DFT results

compound & space group & system & functional & remark & result \\
\hline
hexagonal Y$_2$Cs$_3$I$_9$ & P6$_3$/mmc, hexagonal & - & r2SCAN+rVV10 & - & electron mass m* in the basal (ab) plane 0.90 mₑ; effective electron mass in the c direction 0.94 mₑ \\
rhombohedral V$_2$Nb$_2$Ti$_3$N$_7$ & R3m, rhombohedral & - & r2SCAN & - & average DOS within approximately ±0.4 eV of the Fermi level 0.574 states/eV per atom \\
Sc6GeSe5 & C2/m & - & r2SCAN & - & wavelength of the dip in R(λ) 690 nm; minimum reflectance of the dip 18 % \\
monoclinic Mg$_5$CaN$_4$ & C2, monoclinic & - & r2SCAN & - & average bond length from Ca to its 4 closest atoms 2.362 angstrom; average bond length from Mg to its 4 closest atoms 2.176 angstrom \\
V3TeCl7 & P3m1 & - & r2SCAN+U+rVV10 & - & Bader partial charge averaged over V sites 1.63 e; Bader partial charge averaged over Te sites -0.49 e; Bader partial charge averaged over Cl sites -0.63 e \\
orthorhombic TaCu$_3$Se$_2$S$_2$ & Cmm2, orthorhombic & - & HSE06 & - & theoretical E$_g$ 2.66 eV \\
monoclinic Ga$_5$Rh$_2$ & C2/c, monoclinic & - & r2SCAN & - & R(450 nm) 52 %; R(550 nm) 54 %; R(633 nm) 57 %; R(650 nm) 57 % \\
monoclinic AuS & C2/m, monoclinic & 600 K & r2SCAN+rVV10 & - & lattice thermal conductivity along the a axis within a single 100 nm grain 0.93 W/m·K; lattice thermal conductivity κ$_L$ of an individual 100 nm crystallite along the b axis 9.0 W/m·K; κ$_L$ along c in a single 100 nm grain 3.7 W/m·K \\
monoclinic AuNa$_2$Rb$_2$Br$_2$Cl & P2/m, monoclinic & - & HSE06 & - & average Na-site bond length (6 nearest neighbors) 3.274 angstrom \\
CsFeScS3 & Cmcm & - & r2SCAN & - & principal component of the electric field gradient at the cesium site 8.58 ×10²¹ V/m²; asymmetry parameter η of the Cs EFG tensor 0.71; Cs quadrupolar coupling magnitude 0.711 MHz; highest-frequency Cs NQR line 0.144 MHz; principal component of the electric field gradient at the iron site 14.4 ×10²¹ V/m²; asymmetry parameter η of the Fe EFG tensor 0.33 \\
triclinic Al$_3$GaO$_6$ & P$\bar{1}$, triclinic & Mg$_{Ga}$ & HSE06 & further charges may be stable & emission FWHM at 300 K for electron capture in charge state 0 0.81 eV \\
amorphous Sn–Sb–Te–S (11 at.% Sn, 19 at.% Sb, 64 at.% Te and 6 at.% S) & - & - & r2SCAN with HSE06's shift & a learned potential made the glass & real part of the refractive index at 1550 nm 4.964 \\